{"compound": "MoTiS4", "space_group": "P-4m2", "method": "PET-OMat-S (machine-learned potential)", "cell volume (6 atoms) [Å³]": 108.1, "volume per atom [Å³]": 18.02}
{"compound": "SbSeI", "space_group": "No. 62", "method": "LAK", "cell volume [Å³]": 431.3, "number of formula units Z": 4}
{"compound": "rhombohedral FeF3", "space_group": "No. 167", "method": "GGA-PBEsol", "remark": "not the ground state", "cell volume (hexagonal axes) [Å³]": 308.2, "number of atoms in the cell": 24}
{"compound": "Gd2TaNbO8", "space_group": "No. 3", "method": "SevenNet-0 (machine-learned potential)", "cell volume (12 atoms) [Å³]": 156.0}
{"compound": "Ru9Pt", "space_group": "No. 187", "method": "BEEF-vdW", "cell volume [Å³]": 141.1, "number of atoms in the cell": 10}
{"compound": "Ga6P2As3Sb", "space_group": "No. 156", "method": "LDA", "cell volume [Å³]": 219.8, "number of atoms in the cell": 12}
{"compound": "FrRbK2OI2", "space_group": "No. 107", "method": "HSE", "cell volume [Å³]": 567.4, "number of atoms in the cell": 14}
{"compound": "BiSBr", "space_group": "No. 156", "method": "r2SCAN+rVV10", "cell volume (Z = 1) [Å³]": 89.54}
{"compound": "NaCa3AlAs2Se2", "space_group": "No. 14", "method": "r2SCAN+rVV10", "cell volume (36 atoms) [Å³]": 875.2}
{"compound": "Ba(OH)Cl·2H2O", "space_group": "No. 129", "method": "r2SCAN+rVV10", "cell volume (Z = 2) [Å³]": 227.4}
{"compound": "ZrAuCu2Ni2", "space_group": "Imm2", "method": "r²SCAN", "cell volume (Z = 2) [Å³]": 160.8}
{"compound": "Ti3NbIn2N2", "space_group": "P3m1", "method": "GGA-PBEsol", "cell volume (8 atoms) [Å³]": 114.5, "volume per atom [Å³]": 14.31}
{"compound": "Zn2GeO4", "space_group": "No. 74", "method": "r2SCAN+D3(BJ)", "cell volume (56 atoms) [Å³]": 583.8}
{"compound": "DyPt2Si2", "space_group": "No. 139", "method": "r2SCAN+rVV10", "cell volume (10 atoms) [Å³]": 168.4}
{"compound": "ScSnN2", "space_group": "No. 123", "method": "r²SCAN", "cell volume (Z = 1) [Å³]": 50.68}
{"compound": "SrZnMnF6", "space_group": "No. 149", "method": "r2SCAN+U", "cell volume (9 atoms) [Å³]": 132.4, "volume per atom [Å³]": 14.71}
{"compound": "CeRhAs", "space_group": "No. 62", "method": "vdW-DF-cx", "cell volume (Z = 4) [Å³]": 232.2}
{"compound": "Cu2CdSnTeS3", "space_group": "No. 8", "method": "HSE", "cell volume [Å³]": 376.8, "number of formula units Z": 2}
{"compound": "monoclinic MgWO4", "method": "GGA-PBEsol", "cell volume [Å³]": 131.3, "number of formula units Z": 2}
{"compound": "Ga3AlPAs3", "space_group": "No. 160", "method": "r²SCAN", "cell volume (hexagonal axes) [Å³]": 531.5, "number of atoms in the cell": 24}
{"compound": "MnNi", "space_group": "No. 187", "method": "MEAM (force field)", "remark": "not the ground state", "cell volume [Å³]": 23.46, "number of atoms in the cell": 2}
{"compound": "La2Au3CuAl4", "space_group": "No. 115", "method": "GAM", "cell volume [Å³]": 206.4, "number of formula units Z": 1, "volume per atom [Å³]": 20.64}
{"compound": "LaGd3Mo6O24", "space_group": "P1", "method": "r²SCAN", "cell volume (Z = 1) [Å³]": 480.4}
{"compound": "TiPd2Sn", "space_group": "No. 139", "method": "r²SCAN", "cell volume (Z = 2) [Å³]": 131.9, "volume per atom [Å³]": 16.49}
{"compound": "ordered AlP0.5As0.5", "space_group": "No. 160", "method": "PBE+D3(BJ)", "cell volume (hexagonal axes) [Å³]": 258.6, "number of atoms in the cell": 12}
{"compound": "NaLiNb2S4", "space_group": "No. 164", "method": "rVV10", "cell volume [Å³]": 137.7, "number of formula units Z": 1}
{"compound": "ZrV(BO3)2", "space_group": "No. 148", "method": "r²SCAN", "cell volume (hexagonal axes, Z = 3) [Å³]": 303.6}
{"compound": "Ga2Al3NAs4", "space_group": "No. 160", "method": "SevenNet-l3i5 (machine-learned potential)", "cell volume (hexagonal axes, 30 atoms) [Å³]": 623.5, "volume per atom [Å³]": 20.78}
{"compound": "Ca2CoPt3", "space_group": "No. 166", "method": "GGA-PBEsol", "remark": "not the ground state", "cell volume (hexagonal axes, 18 atoms) [Å³]": 312.8}
{"compound": "SbAs3S4F6", "space_group": "Pbcm", "method": "r2SCAN+rVV10", "cell volume (Z = 4) [Å³]": 1124}
{"compound": "Ge3N2", "space_group": "R3m", "method": "PET-OMat-S (machine-learned potential)", "cell volume (hexagonal axes, Z = 3) [Å³]": 212.5}
{"compound": "Li3Nd2LuS6", "space_group": "P-3m1", "method": "r²SCAN", "cell volume [Å³]": 255.2, "number of atoms in the cell": 12}